Calculated properties

## dihafnium sulfide (P6$_3$/mmc)
AM05 results
remark: doubtful
mean density of states in a window of roughly ±0.2 eV centred on E$_F$: 0.465 states/eV per atom

## GeP$_2$Sn (I-42d)
HSE06 results
mean atomic volume: 23 Å3/atom

## AlAs$_3$Ca$_3$ (Pnma)
r²SCAN results
frequency of the strongest IR mode: 208 cm⁻¹
integrated intensity of the strongest infrared absorption band: 555 km/mol
ΣI_IR: 2745 km/mol
wavenumber of the highest-lying longitudinal polar phonon: 349 cm⁻¹

## Fm-3m Rh(111) on Fd-3m MgCu2(111)
r2SCAN+rVV10 results
W$_{sep}$: 3.82 J m⁻²
shortest nearest-neighbor distance across the interface: 2.40 Å
Φ(film) − Φ(substrate): 0.68 eV

## Pt$_2$Si$_2$Y (001) surface (P4/nmm), Y-terminated, with Si beneath
r²SCAN results
workfunction: 2.6 eV

## BaC$_6$Ta$_4$ (P4/mmm), on the lattice of BaTa4O6
SevenNet-0 (machine-learned potential) results
incompressibility: 295 GPa

## TaNbWMo (P4mm)
r²SCAN results
mean atomic volume: 17 Å3/atom

## HgSnF6 (R-3)
BLYP results
orientationally averaged electronic relative permittivity ε$_r$,∞: 2.539
polarization-averaged long-wavelength refractive index: 1.594
birefringence (n$_e$ − n$_o$): 0.039

## RhPdZn2 (P4/mmm)
PBEsol results
mean density of states in a window of roughly ±0.2 eV centred on E$_F$: 0.236 states/eV per atom
Voigt–Reuss–Hill shear modulus: 78.39 GPa
aggregate Young's modulus Y (VRH): 206.2 GPa
c$_{11}$: 303.6 GPa
c$_{12}$: 100.9 GPa
c$_{13}$: 155.1 GPa

## Al$_3$Ca$_3$O$_{14}$SbSi$_2$ (P321)
r²SCAN results
C$_{11}$: 168 GPa
C$_{12}$: 83.2 GPa
C$_{13}$: 83.4 GPa
C$_{33}$: 242 GPa
C$_{44}$: 51.1 GPa
C$_{14}$: -1.7 GPa

## Cd$_3$MgS$_2$Se$_2$ (R3m)
AM05 results
enthalpy of formation: -0.7 eV atom⁻¹

## MgIrAl2 (Cmcm)
r²SCAN results
ħω_p: 5.49 eV
rms Fermi velocity ⟨v_F²⟩^(1/2): 7.32 ×10⁵ m/s
ρ·λ: 12.8 ×10⁻¹⁶ Ω m²
minimum plasma energy ħω_p: 2.71 eV
maximum Drude plasma frequency: 7.12 eV
figure of merit ρλ along the optimal transport axis: 7.78 ×10⁻¹⁶ Ω m²

## Na₆CoSe₄ (No. 186)
r²SCAN results
Curie–Weiss temperature: -25 K

## Al$_3$BaNi$_2$ (100) surface (Cmcm), no spin
r²SCAN results
surface energy σ: 1.0 J m⁻²

## AgF$_6$HK (P1)
r²SCAN results
ΔE$_{hull}$: 46 meV per atom
cohesive energy per atom: 2.89 eV atom⁻¹
mass density: 3.34 g/cm³

## CuHfInSeTe$_2$ (Cmcm)
r2SCAN+rVV10 results
ΔE$_{hull}$: 87 meV per atom
cohesive energy per atom: 4.22 eV atom⁻¹
mass density: 7.60 g/cm³
E$_{form}$ (SOC): -0.683 eV atom⁻¹